First-principles data

| Formula | Symmetry | Method | Energy of formation [eV per atom] |
|---|---|---|---|
| AgSb2Br12 | P-1, no. 2 | rVV10 | -0.61 |